First-principles data

Task: estimate the DFT-r2SCAN result for the (10-17) Ni₂FeSbO₆ surface (R3).
Answer: surface formation energy 1.33 J/m^2

Q: What does DFT-r2SCAN give for the (001) Cs₂Ba₄CuZn₄Si₂₉ surface (I-4)?
A: The surface formation energy is 0.94 J/m^2.

Task: estimate the DFT-PBEsol result for the (131) Ba₆Bi₃O surface (Cmc2₁).
Answer: surface formation energy 0.38 J/m^2

Task: estimate the r2SCAN+SOC result for the (010) PdAu₂Sn₄ surface (C2/m) (10.4 Å thick) (remark: doubtful: it includes the strain energy of another functional's geometry).
Answer: surface formation energy 0.86 J/m^2

Q: What does DFT-r2SCAN give for the (010) surface of Sr2InAlO5 (Ima2)?
A: The surface formation energy is 1.35 J/m^2.

Task: estimate the r2SCAN+U result for the (100) InMoO₄ surface (P2₁/c) (O-terminated, with Mo beneath).
Answer: surface formation energy 0.68 J/m^2

Task: estimate the r2SCAN+rVV10 result for the (100) Zn₂PI surface (Pna2₁).
Answer: surface formation energy 0.51 J/m^2

Task: estimate the DFT-r2SCAN result for the (211) ZnGeAsP surface (I2₁2₁2₁).
Answer: surface formation energy 0.85 J/m^2

Task: estimate the DFT-r2SCAN result for the (001) Rb₂Cu(H₂P₂O₇)₂·2H₂O surface (P-1) (O-terminated, with H beneath).
Answer: surface formation energy 0.15 J/m^2

Task: estimate the DFT-r2SCAN result for the (130) surface of La4ThPo5 (I4/m).
Answer: surface formation energy 0.44 J/m^2

Task: estimate the DFT-HSE06 result for the (100) surface of CaIrGa3 (I4mm) (6.3 Å film) (remark: doubtful: it includes the strain energy of another functional's geometry).
Answer: surface formation energy 1.04 J/m^2

Q: What does DFT-PBEsol give for the (11-20) YHf₂N₃ surface (P-3m1) (8.1 Å thick)?
A: The surface formation energy is 2.76 J/m^2.

Q: What does DFT-r2SCAN give for the (10-13) NaRaP surface (P6₃/mmc) (remark: perhaps lowered by a distortion)?
A: The surface formation energy is 0.53 J/m^2.

Q: What does MACE-MPA-0 (machine-learned potential) give for the (100) LaCu₃P₂ surface (C2/m) (6.6 Å thick)?
A: The surface formation energy is 1.24 J/m^2.

Task: estimate the PET-OMAD-S (machine-learned potential) result for the (100) CaRuGa₂ surface (Pnma) (11.0 Å thick).
Answer: surface formation energy 1.33 J/m^2

Task: estimate the DFT-r2SCAN result for the (101) dichromium carbide surface (Pnnm) (Cr-terminated, with C beneath).
Answer: surface formation energy 2.41 J/m^2